{"compound": "Ni₈Ge₂P", "space_group": "Immm", "method": "DFT (r2SCAN)", "mean Bader effective charge Q_B of Ni [e]": 0.00, "mean Bader effective charge Q_B of Ge [e]": 0.13, "mean Bader effective charge Q_B of P [e]": -0.29}
{"compound": "YRh2P", "space_group": "Cmcm", "method": "DFT (r2SCAN)", "mean Bader effective charge Q_B of Y [e]": 1.79, "mean Bader effective charge Q_B of Rh [e]": -0.70, "mean Bader effective charge Q_B of P [e]": -0.40}
{"compound": "SrPdO₃ (strontium palladium oxide)", "space_group": "R3̄c", "method": "DFT (r2SCAN)", "mean Bader effective charge Q_B of Sr [e]": 1.63, "mean Bader effective charge Q_B of Pd [e]": 1.46, "mean Bader effective charge Q_B of O [e]": -1.03}
{"compound": "intermetallic HfPd₆Bi", "space_group": "P4/mmm", "method": "DFT (r2SCAN)", "mean Bader effective charge Q_B of Hf [e]": 1.87, "mean Bader effective charge Q_B of Pd [e]": -0.41, "mean Bader effective charge Q_B of Bi [e]": 0.58}
{"compound": "intermetallic CoRuAl₂", "space_group": "Fm3̄m", "method": "DFT (r2SCAN)", "mean Bader effective charge Q_B of Co [e]": -1.22, "mean Bader effective charge Q_B of Ru [e]": -2.85, "mean Bader effective charge Q_B of Al [e]": 2.04}
{"compound": "spinel Co₃Se₄", "space_group": "Fd3̄m", "method": "DFT (r2SCAN)", "mean Bader effective charge Q_B of Co [e]": 0.63, "mean Bader effective charge Q_B of Se [e]": -0.47}
{"compound": "intermetallic CaCuZn₄", "space_group": "Pmma", "method": "DFT (r2SCAN)", "mean Bader effective charge Q_B of Ca [e]": 1.36, "mean Bader effective charge Q_B of Cu [e]": -0.57, "mean Bader effective charge Q_B of Zn [e]": -0.20}
{"compound": "intermetallic Zr₃Co₂NiAl₃", "space_group": "P6̄2m", "method": "DFT (r2SCAN)", "mean Bader effective charge Q_B of Zr [e]": 1.43, "mean Bader effective charge Q_B of Co [e]": -1.93, "mean Bader effective charge Q_B of Ni [e]": -3.01, "mean Bader effective charge Q_B of Al [e]": 0.86}
{"compound": "intermetallic La₃Y₂Co₂", "space_group": "C2/m", "method": "DFT (r2SCAN)", "mean Bader effective charge Q_B of La [e]": 0.66, "mean Bader effective charge Q_B of Y [e]": 0.90, "mean Bader effective charge Q_B of Co [e]": -1.89}
{"compound": "YZn11Si", "space_group": "C2/m", "method": "DFT (r2SCAN)", "mean Bader effective charge Q_B of Y [e]": 1.60, "mean Bader effective charge Q_B of Zn [e]": -0.09, "mean Bader effective charge Q_B of Si [e]": -0.57}
{"compound": "SrLa₃Fe₄O₁₂ (strontium lanthanum iron oxide)", "space_group": "Pm", "method": "r2SCAN+U", "mean Bader effective charge Q_B of Sr [e]": 1.62, "mean Bader effective charge Q_B of La [e]": 2.16, "mean Bader effective charge Q_B of Fe [e]": 1.91, "mean Bader effective charge Q_B of O [e]": -1.31}
{"compound": "Nd₂(C₃H₂O₆)₃·6H₂O", "space_group": "R32", "method": "r2SCAN+rVV10", "mean Bader effective charge Q_B of Nd [e]": 2.38, "mean Bader effective charge Q_B of H [e]": 0.65, "mean Bader effective charge Q_B of C [e]": 1.55, "mean Bader effective charge Q_B of O [e]": -1.26}